DFT results

Within r2SCAN+rVV10, KNaSe (Pnma) is found to have a nearest neighbours (Na–Se) of 2.91 Å and a nearest neighbours (K–Se) of 3.30 Å.

Ca2Au5Al2 (P4/mmm, #123) was studied in r²SCAN, where its nearest neighbours (Au–Al) equals 2.52 Å and its nearest neighbours (Ca–Au) equals 3.02 Å.